1. FrLiZnPo2 (space group I-4m2): r²SCAN+rVV10 mean atomic volume 34 Å^3/atom